DFT results

[rVV10] Hf2ZrS3Te3 in P3m1, trigonal: bulk modulus = 33 GPa
[DFT-PBEsol] Ti3Sn in Pm-3m, cubic, lattice parameters set to Sc3Sn values: bulk modulus = 38 GPa
[r2SCAN+U] Mn4CrO8 in C2/m, monoclinic: bulk modulus = 102 GPa
[DFT (r2SCAN)] Pd4AgGa in Cmmm: bulk modulus = 162 GPa
[DFT (r2SCAN)] LaAuIn2 in I4/mmm, tetragonal: bulk modulus = 63 GPa
[DFT (r2SCAN)] PuNi4 in C2/m, monoclinic: bulk modulus = 153 GPa
[r2SCAN+rVV10] Cu2SnTe3 in Imm2: bulk modulus = 54 GPa
[r2SCAN+rVV10] GeB2O5 in P1, triclinic: bulk modulus = 28 GPa
[DFT (r2SCAN)] FeIr5In4 in P4/mmm, tetragonal: bulk modulus = 206 GPa
[DFT (r2SCAN)] BaSrScFeO6 in F-43m, cubic, lattice parameters set to BaSrScTiO6 values: bulk modulus = 116 GPa
[r2SCAN+rVV10] C2H4O2SeS in Pc, monoclinic: bulk modulus = 16 GPa
[DFT (r2SCAN)] LaYNiPt in Amm2, orthorhombic: bulk modulus = 82 GPa